1. ScGe [I41/amd]: r²SCAN minimum Ge–Ge interatomic distance 2.65 angstrom, first-neighbor distance r(Sc–Ge) 2.76 angstrom
2. UPdAl [P-62m, No. 189]: PBEsol electronic density of states near the Fermi level (within about 0.2 eV) 1.888 states/eV per atom, near-E_F spin polarization 68.74 %, maximum site-projected spin moment 1.821 μ_B
3. BaSr2CaTe4 [P2/m, No. 10]: r²SCAN unit-cell parameter a 8.236 angstrom, b lattice parameter 4.756 angstrom, unit-cell edge length c 8.243 angstrom, ρ 4.707 g cm⁻³, mean nearest-neighbour (NN) spacing 3.334 angstrom, lattice parameter β (conventional cell) 109.4 degrees
4. Co5Ga [C2/m, No. 12]: r²SCAN enthalpy of formation -0.01 eV/atom
5. ZrSnTe [P4/nmm, No. 129]: r²SCAN + spin-orbit coupling (remark: The undoped crystal's own electrons and holes change the coefficient by 10 μV/K or more up to 10²⁰ per cm³ at 300 K, up to 10²¹ at 600 K and up to 10²¹ at 900 K, and the second set's often at heavier doping and lower temperature too. Those values hang on the overlap, and on giving electrons and holes the same relaxation time. r2SCAN can close a real gap. HSE06 gives these bands no gap) thermopower of the undoped material at 300 K assuming DOS-proportional scattering 19 μV K⁻¹, thermopower of the undoped material at 600 K assuming DOS-proportional scattering 38 μV K⁻¹, thermopower of the undoped material at 900 K assuming DOS-proportional scattering 50 μV K⁻¹
6. 2H-TaS2, Ge-for-S substitution, site fraction 1/16: r²SCAN+rVV10 electronic density of states near the Fermi level (within about 0.4 eV) 0.525 states/eV per atom
7. Ni2IrPt [P4/mmm, No. 123]: r²SCAN ε_1 at 633 nm -24, absorptive part ε_2 of the complex permittivity for 633 nm light 29
8. La4BiPTe2 [P2/m, No. 10]: r²SCAN+rVV10 mean Bader basin volume V_Bader of La 24.3 Å^3, mean Bader basin volume V_Bader of Bi 43.8 Å^3, mean Bader basin volume V_Bader of P 35.0 Å^3, mean Bader basin volume V_Bader of Te 43.5 Å^3
9. TlCuHfSe3 [Cmcm, No. 63]: r²SCAN constant-volume specific heat capacity at 298 K 0.212 J g⁻¹ K⁻¹
10. Li4Ba3Bi4 [Immm, No. 71]: r²SCAN ρ 6.27 g cm⁻³, energy relative to competing phases -5 meV/atom, cohesive energy E_c 2.91 eV/atom, total DOS at the Fermi energy 0.13 per eV per atom
11. Cu2CdSiSeS3 [Cm, No. 8]: r²SCAN high-frequency edge of the phonon DOS 519 cm^-1, highest LO phonon frequency at Γ 519 cm^-1, mean vibrational frequency 210 cm^-1, Debye temperature Θ_D based on the mean phonon frequency ⟨ω⟩ 402 K, widest gap in the phonon density of states 92 cm^-1, zero-point energy correction 39.0 meV/atom
12. MgAu2ZnAl [P3m1, No. 156]: LDA enthalpy of formation -0.41 eV/atom